Simulation summary

AlHfC2 (space group P4/mmm) by SCAN -> calculated band gap 0.00 eV
Ni2SmP2 (space group Fmmm), +1% equibiaxial strain in (001) by HSE03 -> calculated band gap 0.00 eV
Cu6HfY2 (space group P6/mmm) by DFT-HSE06 -> calculated band gap 0.00 eV
Sr8P5Br (space group I-4) by DFT-HSE06 -> calculated band gap 2.24 eV